According to r2SCAN+U, NiSc2NpO8 (C2/m) has a Ni spin moment magnitude (with SOC) of 1.03 μ_B and a total spin magnetic moment with spin-orbit coupling of 1.00 μB per formula unit.

At the r2SCAN+rVV10 level, CsLa2CuSe4 (Cmcm) shows an energy above the ground-state hull of 0.0 meV atom⁻¹, a cohesive energy (E_coh) of 4.86 eV atom⁻¹ and a crystal density of 5.48 g/cm3.

According to r2SCAN meta-GGA, Fe5CoNi6 (Immm) (lattice parameters set to Fe5CoPt6 values) has a N(E) within ~0.4 eV of EF of 0.724 states/eV per atom, a DOS spin polarization near EF of -59.96 % and a largest on-site spin moment of 3.339 μ_B.

According to r2SCAN meta-GGA, WFe2B (Cmcm) has a volume per atom of 11 A^3/atom.

At the r2SCAN meta-GGA level, BaTb2ZnO5 (Pnma) shows a Fröhlich polaron constant α of conduction electrons of 2.70, an electron polaron stabilization energy of 163 meV, a hole Fröhlich coupling constant of 3.24, a binding energy E_pol of a hole polaron of 197 meV and an averaged LO-phonon energy ELO of 58 meV.

According to HSE06 with spin–orbit coupling, n-type carriers in GeTe2 (I-42d) has a maximum power factor divided by relaxation time at room temperature of 5.0 ×10¹⁰ W/(m K² s) and a maximum power factor divided by relaxation time at 600 K of 13 ×10¹⁰ W/(m K² s).

At the r2SCAN+U level, Ni2Te3O8 (C2/c) shows a maximum sphere-projected spin moment of 1.70 μ_B and an energy of the most stable non-altermagnetic spin configuration with respect to the most stable altermagnetic one of -4.9 meV per magnetic atom.

According to r2SCAN+rVV10, CuNi(CN)4 (Cmcm) has a formation energy per atom of 0.4 eV atom⁻¹.

According to r2SCAN meta-GGA, BaPoO3 (R3c) has a compression modulus of 61 GPa.

According to r2SCAN meta-GGA, orthorhombic SrHfO3 (Pnma) has a volume per atom of 14 A^3/atom.

According to PET-OMat (a learned potential that was trained on PBE), at its own relaxed structure and not DFT's, α-VIr has a formation energy per atom of -0.5 eV atom⁻¹.

At the r2SCAN meta-GGA level, CaNi2P2 (I4/mmm) shows a magnetic moment per atom of 0.0 Bohr magnetons per atom.

According to r2SCAN+D3(BJ), ordered Al0.5Ga0.5PO4 (Cm) (remark: doubtful: it includes the strain energy of another functional's geometry) has a formation energy per atom of -2.3 eV atom⁻¹.

According to r2SCAN meta-GGA, HfPtZn2 (Cmcm) has a Hf 5d PDOS at EF (states/eV/Hf atom) of 0.53, a Pt 5d PDOS at EF (states/eV/Pt atom) of 0.13 and a Zn 3d PDOS at EF (states/eV/Zn atom) of 0.008.

At the HSE06 hybrid DFT level, antisite Bi on the O sublattice (Bi_O) in Ba4Bi2O (I4mm) (remark: further charges may be stable) shows a (+3/+1) defect level above the top of the valence band of 0.33 eV, a (+3/+1) defect level below the bottom of the conduction band of 0.74 eV, a (+1/0) defect level above the top of the valence band of 0.54 eV and a (+1/0) defect level below the bottom of the conduction band of 0.53 eV.

According to r2SCAN meta-GGA, La2Ir2Au (Immm) has a mean Bader effective charge QB of La of 1.49 e, a mean Bader effective charge QB of Ir of -1.11 e and a mean Bader effective charge QB of Au of -0.75 e.